According to HSE06, AuCuGa2Te3Se in No. 8 has a unit cell volume (16 atoms) of 437.0 Å³.
According to rVV10, SrMnSn in No. 129 has a unit cell volume (Z = 2) of 165.0 Å³.
According to r²SCAN+U, Cu5O4 in C2/m has a unit cell volume of 201.4 Å³ and a number of formula units Z of 2.
According to SCAN, Sc2PBi in P63/mmc has a unit cell volume of 179.2 Å³ and a number of atoms in the cell of 8.
At the GFN1-xTB (tight binding) level, CSi5 in No. 187 shows a unit cell volume (Z = 2) of 219.1 Å³ and a volume per atom of 18.25 Å³.
At the r2SCAN level, Pt4Ge3Si3 in P-6m2 shows a unit cell volume of 168.3 Å³, a number of formula units Z of 1 and a volume per atom of 16.83 Å³.
At the GFN1-xTB (tight binding) level, open-framework Si (Si24) in Cmcm shows a unit cell volume of 569.5 Å³, a number of atoms in the cell of 24 and a volume per atom of 23.73 Å³.
According to MACE-MPA-0 (machine-learned potential), Li2TaO3 in No. 71 has a unit cell volume (Z = 2) of 113.2 Å³.
According to PBE, Au7Ag3Sn2Bi3 in No. 156 has a unit cell volume of 357.0 Å³ and a number of formula units Z of 1.
According to r2SCAN, BaSr2IrO6 in No. 14 has a unit cell volume (20 atoms) of 312.8 Å³.
According to HISS, HfAg5 in No. 123 has a unit cell volume (6 atoms) of 110.5 Å³.
According to LAK, MoW3 in Fm-3m has a unit cell volume of 259.2 Å³, a number of formula units Z of 4 and a volume per atom of 16.20 Å³.
At the r2SCAN level, Li3LaS3 in No. 148 shows a unit cell volume (hexagonal axes) of 893.3 Å³ and a number of atoms in the cell of 42.
At the r2SCAN level, Pd6SnTe in P4/mmm shows a unit cell volume (8 atoms) of 131.4 Å³.
At the MACE-MPA-0 (machine-learned potential) level, MgAgPdAl2 in P-1 shows a unit cell volume (10 atoms) of 171.2 Å³.
At the r²SCAN+U level, Pr3Fe5O12 garnet shows a unit cell volume of 2050 Å³ and a number of formula units Z of 8.
According to PET-OMAD-S (machine-learned potential), BaCa2Zn2MgCd in No. 160 has a unit cell volume (hexagonal axes) of 623.0 Å³, a number of atoms in the cell of 21 and a volume per atom of 29.67 Å³.
At the r2SCAN level, Sc4C2S in No. 166 shows a unit cell volume (hexagonal axes) of 345.7 Å³, a number of atoms in the cell of 21 and a volume per atom of 16.46 Å³.
At the r2SCAN level, HfTa2W2C5 in No. 44 shows a unit cell volume of 220.9 Å³ and a number of atoms in the cell of 20.
According to MACE-MPA-0 (machine-learned potential), La6Pb3O2 in I4/mmm has a unit cell volume of 657.2 Å³ and a number of atoms in the cell of 22.
According to PBEsol, hcp Cd in No. 194 (remark: doubtful: it relaxed to a cell whose proportions differ from the given one's by over 8%) has a unit cell volume (2 atoms) of 41.54 Å³.
According to r2SCAN, MgNi in No. 194 has a unit cell volume of 171.1 Å³ and a number of atoms in the cell of 12.
At the GFN1-xTB (tight binding) level, rock-salt InAs in No. 225 shows a unit cell volume of 156.0 Å³, a number of atoms in the cell of 8 and a volume per atom of 19.51 Å³.
At the r2SCAN level, ordered Cs0.75K0.25Au in No. 47 shows a unit cell volume (8 atoms) of 295.8 Å³ and a volume per atom of 36.97 Å³.
At the PET-OMATPES (a learned potential that was trained on r²SCAN), at its own relaxed structure and not DFT's level, orpiment (As2S3) in P21/c shows a unit cell volume (20 atoms) of 519.4 Å³.
According to PBEsol, La3RhAl3Ge2 in P-62m has a unit cell volume of 195.8 Å³ and a number of atoms in the cell of 9.
According to AM05, PdPtGe in P63mc has a unit cell volume (Z = 2) of 93.41 Å³.
According to r2SCAN, LuTaN2O in No. 46 has a unit cell volume (20 atoms) of 243.6 Å³.
At the r2SCAN level, Na3PO4 in No. 62 shows a unit cell volume of 438.4 Å³ and a number of formula units Z of 4.
According to MACE-MPA-0 (machine-learned potential), LuSb2O4Cl in No. 123 has a unit cell volume (8 atoms) of 121.8 Å³ and a volume per atom of 15.23 Å³.
At the r²SCAN+rVV10 level, CsSbCl6 in R-3m shows a unit cell volume (hexagonal axes) of 717.8 Å³ and a number of formula units Z of 3.
At the r²SCAN+SOC level, AsTe2 in P-3m1 shows a unit cell volume (Z = 1) of 84.34 Å³ and a volume per atom of 28.11 Å³.